Computed values

Formula  Space group  Method  Bulk modulus [GPa]
hexagonal CaBi4Si3O13  #173  DFT-r2SCAN  83
monoclinic Ir7NiSn4  #12  SevenNet-l3i5 (machine-learned potential)  197
monoclinic Y3PtSi3  #12  DFT-r2SCAN  105
trigonal HfZrRuN3  #156  DFT-PBEsol  296